| compound | symmetry | system | functional | result |
|---|---|---|---|---|
| norsethite barium magnesium carbonate | R$\bar{3}$c, rhombohedral | free carriers (electrons) | r2SCAN + spin-orbit coupling | Seebeck coefficient at 300 K (doping 1e+18 per cm³) -503 μV/K; Seebeck coefficient at 300 K (doping 1e+19 per cm³) -308 μV/K; Seebeck coefficient at 300 K (doping 1e+20 per cm³) -141 μV/K; Seebeck coefficient at 300 K (doping 1e+21 per cm³) -44 μV/K |
| Cs2RbAcCl6 | C2/m | - | HSE | computed band gap 6.42 eV |
| P4/nmm BiOI(001) on Pm-3m CsAu(100) | - | - | r2SCAN+rVV10 with HSE06 band edges | valence offset (film less substrate) -2.22 eV; conduction offset (film less substrate) -1.28 eV |
| L12 ZrIr$_{3}$ | Pm$\bar{3}$m, cubic | - | r²SCAN | states at the Fermi level per eV per atom of its element (Zr 4d) 0.30; states at the Fermi level per eV per atom of its element (Ir 5d) 0.61 |
| AgAlSiSe$_{4}$ | I$\bar{4}$, tetragonal | - | r2SCAN+rVV10 | electron density of states mass 0.29 m_e; effective density of conduction states at 300 K 3.8e+18 per cm³; distance to the next conduction band 0.33 eV; hole mass 1.1 m_e; hole density of states mass 2.7 m_e; effective density of valence states at 300 K 1.1e+20 per cm³ |
| Cs$_{3}$AsSe$_{4}$ | Pnma, orthorhombic | - | r2SCAN+rVV10 | hole mass (along a) 4.4 m_e; hole mass (along b) 7.9 m_e; hole mass (along c) 13 m_e |
| MgHg$_{2}$Te$_{3}$ | Cc, monoclinic | Br$_\text{Te}$ (site 1 of 3), 1 out of 18 | PET-OMat-S (machine-learned potential) | substitution energy -0.78 eV |
| SrAu$_{4}$Al | Cmcm, orthorhombic | - | r²SCAN | formation energy -0.50 eV per atom |
| CaNi$_{3}$Zn$_{2}$ | P6/mmm, hexagonal | - | r²SCAN | resistivity times mean free path along worst axis 17.7 ×10⁻¹⁶ Ω m² |
| BaCr$_{4}$S$_{7}$ | P2$_{1}$/c, monoclinic | - | r²SCAN | bulk modulus 63 GPa |
| Ta$_{2}$NbIrNi$_{2}$ | I4mm, tetragonal | - | r²SCAN | density of states within about 0.4 eV of the Fermi level 0.886 states/eV per atom; highest zone-centre vibration of the computed cell 239.6 cm⁻¹; energy of mixing from Nb3IrNi2 and Ta3IrNi2 in the P4/mmm structure -1.770 meV/atom |
| double perovskite Ba$_{2}$ScNbO$_{6}$ | - | - | HSE | mean electron effective mass 0.61 electron masses |